Simulation summary

r²SCAN gives BiCuO₃ in Pnma, no. 62 a most intense Raman peak of 614 cm-1, a percentage contribution of the strongest mode to the total integrated Raman intensity of 35, an absolute Raman efficiency of the dominant peak of 20000 ×10⁻⁹ per cm per sr, a summed Raman efficiency ΣS_i (all peaks) of 58000 ×10⁻⁹ per cm per sr and a mean optical dielectric constant of 8.49.
r2SCAN+rVV10 and r2SCAN gives Ba₄OBr₆ in P6₃mc, no. 186 a most intense Raman peak of 89 cm-1, a percentage contribution of the strongest mode to the total integrated Raman intensity of 15, an absolute Raman efficiency of the dominant peak of 28 ×10⁻⁹ per cm per sr, a summed Raman efficiency ΣS_i (all peaks) of 190 ×10⁻⁹ per cm per sr and a mean optical dielectric constant of 3.31.
r²SCAN predicts that dehydrated natrolite (Na₂Al₂Si₃O₁₀) in C2, no. 5 has a most intense Raman peak of 478 cm-1, a percentage contribution of the strongest mode to the total integrated Raman intensity of 14, an absolute Raman efficiency of the dominant peak of 11 ×10⁻⁹ per cm per sr, a summed Raman efficiency ΣS_i (all peaks) of 78 ×10⁻⁹ per cm per sr and a mean optical dielectric constant of 2.39.
r2SCAN+rVV10 and r2SCAN gives Mg₃CdTe₄ in P4̄3m, no. 215 a most intense Raman peak of 127 cm-1, a percentage contribution of the strongest mode to the total integrated Raman intensity of 77, an absolute Raman efficiency of the dominant peak of 130 ×10⁻⁹ per cm per sr, a summed Raman efficiency ΣS_i (all peaks) of 170 ×10⁻⁹ per cm per sr and a mean optical dielectric constant of 5.49.
r2SCAN+rVV10 and r2SCAN predicts that olivine-type Ca₂SnS₄ has a most intense Raman peak of 350 cm-1, a percentage contribution of the strongest mode to the total integrated Raman intensity of 47, an absolute Raman efficiency of the dominant peak of 940 ×10⁻⁹ per cm per sr, a summed Raman efficiency ΣS_i (all peaks) of 2000 ×10⁻⁹ per cm per sr and a mean optical dielectric constant of 4.40.
r²SCAN predicts that BaAlSi₅O₂N₇ in P1, no. 1 has a most intense Raman peak of 58 cm-1, a percentage contribution of the strongest mode to the total integrated Raman intensity of 18, an absolute Raman efficiency of the dominant peak of 27 ×10⁻⁹ per cm per sr, a summed Raman efficiency ΣS_i (all peaks) of 150 ×10⁻⁹ per cm per sr and a mean optical dielectric constant of 3.76.
r2SCAN+rVV10 and r2SCAN predicts that BaHBr in P4/nmm has a most intense Raman peak of 783 cm-1, a percentage contribution of the strongest mode to the total integrated Raman intensity of 45, an absolute Raman efficiency of the dominant peak of 160 ×10⁻⁹ per cm per sr, a summed Raman efficiency ΣS_i (all peaks) of 350 ×10⁻⁹ per cm per sr and a mean optical dielectric constant of 3.72.
r²SCAN predicts that Li₂SeO₄·H₂O in P2₁, no. 4 has a most intense Raman peak of 850 cm-1, a percentage contribution of the strongest mode to the total integrated Raman intensity of 30, an absolute Raman efficiency of the dominant peak of 82 ×10⁻⁹ per cm per sr, a summed Raman efficiency ΣS_i (all peaks) of 280 ×10⁻⁹ per cm per sr and a mean optical dielectric constant of 2.35.
r²SCAN gives MgZrO3 in R3c a most intense Raman peak of 220 cm-1, a percentage contribution of the strongest mode to the total integrated Raman intensity of 14, an absolute Raman efficiency of the dominant peak of 51 ×10⁻⁹ per cm per sr, a summed Raman efficiency ΣS_i (all peaks) of 360 ×10⁻⁹ per cm per sr and a mean optical dielectric constant of 4.02.
r2SCAN+rVV10 and r2SCAN gives Cd₃Zn₂TeSe₄ in Imm2, no. 44 a most intense Raman peak of 106 cm-1, a percentage contribution of the strongest mode to the total integrated Raman intensity of 45, an absolute Raman efficiency of the dominant peak of 410 ×10⁻⁹ per cm per sr, a summed Raman efficiency ΣS_i (all peaks) of 910 ×10⁻⁹ per cm per sr and a mean optical dielectric constant of 6.86.
r2SCAN+rVV10 and r2SCAN predicts that SrCaZnSbAs in Cmc21 has a most intense Raman peak of 67 cm-1, a percentage contribution of the strongest mode to the total integrated Raman intensity of 19, an absolute Raman efficiency of the dominant peak of 790 ×10⁻⁹ per cm per sr, a summed Raman efficiency ΣS_i (all peaks) of 4100 ×10⁻⁹ per cm per sr and a mean optical dielectric constant of 9.70.
r²SCAN predicts that Na₃VOS₃ in Cmc2₁, no. 36 has a most intense Raman peak of 435 cm-1, a percentage contribution of the strongest mode to the total integrated Raman intensity of 28, an absolute Raman efficiency of the dominant peak of 550 ×10⁻⁹ per cm per sr, a summed Raman efficiency ΣS_i (all peaks) of 2000 ×10⁻⁹ per cm per sr and a mean optical dielectric constant of 3.83.
r²SCAN gives Ga₄SnO₈ in C2/m, no. 12 a most intense Raman peak of 323 cm-1, a percentage contribution of the strongest mode to the total integrated Raman intensity of 19, an absolute Raman efficiency of the dominant peak of 28 ×10⁻⁹ per cm per sr, a summed Raman efficiency ΣS_i (all peaks) of 150 ×10⁻⁹ per cm per sr and a mean optical dielectric constant of 3.64.
r²SCAN gives indium oxyhydroxide in Pmn2₁, no. 31 a most intense Raman peak of 2648 cm-1, a percentage contribution of the strongest mode to the total integrated Raman intensity of 29, an absolute Raman efficiency of the dominant peak of 97 ×10⁻⁹ per cm per sr, a summed Raman efficiency ΣS_i (all peaks) of 340 ×10⁻⁹ per cm per sr and a mean optical dielectric constant of 3.85.
r²SCAN gives Ba3Lu4O9 in R3 a most intense Raman peak of 216 cm-1, a percentage contribution of the strongest mode to the total integrated Raman intensity of 12, an absolute Raman efficiency of the dominant peak of 29 ×10⁻⁹ per cm per sr, a summed Raman efficiency ΣS_i (all peaks) of 240 ×10⁻⁹ per cm per sr and a mean optical dielectric constant of 4.02.
r²SCAN gives ZrTiO4 in I41/a a most intense Raman peak of 330 cm-1, a percentage contribution of the strongest mode to the total integrated Raman intensity of 23, an absolute Raman efficiency of the dominant peak of 400 ×10⁻⁹ per cm per sr, a summed Raman efficiency ΣS_i (all peaks) of 1800 ×10⁻⁹ per cm per sr and a mean optical dielectric constant of 5.51.
r²SCAN gives LaScS3 in Pnma a most intense Raman peak of 175 cm-1, a percentage contribution of the strongest mode to the total integrated Raman intensity of 12, an absolute Raman efficiency of the dominant peak of 230 ×10⁻⁹ per cm per sr, a summed Raman efficiency ΣS_i (all peaks) of 1900 ×10⁻⁹ per cm per sr and a mean optical dielectric constant of 7.15.
r²SCAN predicts that tetragonal lithium metaborate has a most intense Raman peak of 585 cm-1, a percentage contribution of the strongest mode to the total integrated Raman intensity of 67, an absolute Raman efficiency of the dominant peak of 15 ×10⁻⁹ per cm per sr, a summed Raman efficiency ΣS_i (all peaks) of 23 ×10⁻⁹ per cm per sr and a mean optical dielectric constant of 2.81.
r²SCAN predicts that half-Heusler ZrRuTe has a most intense Raman peak of 210 cm-1, a percentage contribution of the strongest mode to the total integrated Raman intensity of 97, an absolute Raman efficiency of the dominant peak of 9200 ×10⁻⁹ per cm per sr, a summed Raman efficiency ΣS_i (all peaks) of 9500 ×10⁻⁹ per cm per sr and a mean optical dielectric constant of 15.70.
r²SCAN gives BaZn₂Si₂O₇ in Cmcm, no. 63 a most intense Raman peak of 957 cm-1, a percentage contribution of the strongest mode to the total integrated Raman intensity of 22, an absolute Raman efficiency of the dominant peak of 20 ×10⁻⁹ per cm per sr, a summed Raman efficiency ΣS_i (all peaks) of 92 ×10⁻⁹ per cm per sr and a mean optical dielectric constant of 2.88.
r²SCAN gives m-lanthanum vanadate a most intense Raman peak of 882 cm-1, a percentage contribution of the strongest mode to the total integrated Raman intensity of 28, an absolute Raman efficiency of the dominant peak of 370 ×10⁻⁹ per cm per sr, a summed Raman efficiency ΣS_i (all peaks) of 1300 ×10⁻⁹ per cm per sr and a mean optical dielectric constant of 4.20.
r²SCAN gives gold(III) phosphate in C2/c, no. 15 a most intense Raman peak of 396 cm-1, a percentage contribution of the strongest mode to the total integrated Raman intensity of 30, an absolute Raman efficiency of the dominant peak of 990 ×10⁻⁹ per cm per sr, a summed Raman efficiency ΣS_i (all peaks) of 3300 ×10⁻⁹ per cm per sr and a mean optical dielectric constant of 3.87.
r²SCAN gives CaCu5-type YCu5 in P6/mmm a most intense Raman peak of 149 cm-1.
r2SCAN+rVV10 and r2SCAN predicts that ErAgTe2 in P-421m has a most intense Raman peak of 130 cm-1, a percentage contribution of the strongest mode to the total integrated Raman intensity of 45, an absolute Raman efficiency of the dominant peak of 2300 ×10⁻⁹ per cm per sr, a summed Raman efficiency ΣS_i (all peaks) of 5000 ×10⁻⁹ per cm per sr and a mean optical dielectric constant of 9.89.